| Formula | Space group | System | Functional | Result |
|---|---|---|---|---|
| Sm₂BaO₃ | No. 164 | on the lattice of BaLa2O3 | GGA-PBEsol | ⟨dNN⟩ 2.535 Å; mean distance between the samarium site and the 6 closest atoms 2.511 Å |
| TaBS | No. 166 | on the lattice of TaBSe | r²SCAN+D3(BJ) | ⟨dNN⟩ 2.255 Å; mean distance between the sulfur site and the 3 closest atoms 2.469 Å |
| Sc₂ZnGeN₄ | No. 82 | on the lattice of ZnSc2SnN4 | HSE06 hybrid DFT | ⟨dNN⟩ 2.005 Å; mean distance between the germanium site and the 4 closest atoms 1.921 Å |
| Ag2AsS3 | Imm2 | (010) surface, 22.8 Å film | r2SCAN meta-GGA | ⟨dNN⟩ 2.341 Å; film thickness measured between the outermost atomic centers 20.84 Å; shortest interatomic contact 2.189 Å |
| SnAu₂MgTe₄ | No. 82 | on the lattice of MgAg2SnTe4 | r2SCAN meta-GGA | ⟨dNN⟩ 2.774 Å; mean distance between the gold site and the 4 closest atoms 2.762 Å |
| Rb2Pt3S4 | Fmmm | (110) surface, 5.5 Å film | r2SCAN meta-GGA | ⟨dNN⟩ 2.489 Å; film thickness measured between the outermost atomic centers 5.952 Å; shortest interatomic contact 2.213 Å |
| magnesium germanium phosphide | No. 122 | +2% biaxial strain in the (100) plane, other dimensions held | HSE06 hybrid DFT | ⟨dNN⟩ 2.412 Å; shortest P–neighbor distance in the first coordination shell 2.355 Å; distance from phosphorus to the furthest atom in its first coordination sphere 2.579 Å |
| (100)-oriented PtTl₂Cl₅Br surface | No. 107 | 13.8 Å film | HSE06 hybrid DFT | ⟨dNN⟩ 2.566 Å; film thickness measured between the outermost atomic centers 13.78 Å; shortest interatomic contact 2.309 Å |